Calculated properties

| Formula | Symmetry | System | Method | Remark | Result |
|---|---|---|---|---|---|
| TaNb3C2 | Pmn21 | - | PET-MAD-S 1.6 (machine-learned potential) | - | frequency of the lowest Γ-point optical mode (negative values denote imaginary frequencies) 85.22 cm^-1 |
| Si₃O₄ | P2₁/c | - | rVV10 | - | cell volume per atom 10.3 A^3/atom |
| NaCaMgCrSi4O12 | C2 | - | r2SCAN+U | - | cell volume per atom 10.7 A^3/atom |
| Al2LaPtGa | I4mm | - | mBEEF | doubtful: it includes the strain energy of another functional's geometry | formation energy per atom -1.02 eV per atom |
| γ-MnO₂ | C2/m | O 1s XPS peak | DFT-HSE06 | - | core-electron binding energy (CEBE) measured from the VB top 526.93 eV |
| MgSnN₂ | I-42d | aluminum incorporated on the tin sublattice (AlSn) | r2SCAN with HSE06 band edges | further charges may be stable | free-to-bound emission linewidth at 300 K (electron capture in charge state 0) 0.44 eV |
| C4H12AlF5N10 | Fdd2 | - | r2SCAN+rVV10 | - | bulk-to-shear modulus ratio 2.83; longitudinal acoustic velocity 5.24 km/s; transverse elastic wave velocity vt 2.57 km/s; average sound velocity 2.89 km/s; Debye temperature 419 K; minimum lattice thermal conductivity 1.4 W/m-K |
| Hg₃TeSe₂ | Cmc2₁ | - | DFT-r2SCAN | - | longest Se bond length in the first coordination shell 2.695 angstrom |
| MnTaS₄ | Pmn2₁ | - | r2SCAN+rVV10 | - | formation energy per atom -0.98 eV per atom |
| EuAgScS₃ | C2/m | - | DFT-r2SCAN | - | electronic DOS at the Fermi energy 0.25 per eV per atom |
| YNi₂Zn₁₀ | Cmcm | - | DFT-r2SCAN | - | Ni–Zn nearest-neighbor distance 2.47 angstrom; Y–Zn nearest-neighbor distance 3.01 angstrom |
| MgSiAsP | I2₁2₁2₁ | - | DD-RSH-CAM with spin-orbit coupling | - | theoretical bandgap difference (lowest direct − fundamental, DD-RSH-CAM) 0.00 eV |
| TiVRe10N6 | P-6m2 | - | DFT-r2SCAN | - | cell volume per atom 11.2 A^3/atom |
| R-Nb₂O₅ | - | - | DFT-r2SCAN | - | Nb-site Vzz -8.11 ×10²¹ V/m²; electric field gradient asymmetry η at the niobium nucleus 0.24; abs(CQ) for Nb 62.8 MHz; highest ν_NQR(Nb) 10.4 MHz |
| CsMnPuS₃ | Cmcm | - | r2SCAN+rVV10 | - | electron DOS mass mde 1.8 m₀; Nc at 300 K 6.2e+19 cm^-3; CB1–CB2 separation within the CBM spin channel 0.04 eV; energy distance to the bottom of the conduction band of opposite spin 1.43 eV; effective mass (holes) 1.2 m₀; density-of-states mass md* for holes 1.7 m₀ |
| Sr₂BN₂F | Pnma | - | DFT-r2SCAN | - | stiffness matrix element C11 107 GPa; stiffness matrix element C12 52.1 GPa; stiffness matrix element C13 70.0 GPa; stiffness matrix element C22 120 GPa; stiffness matrix element C23 37.3 GPa; stiffness matrix element C33 110 GPa |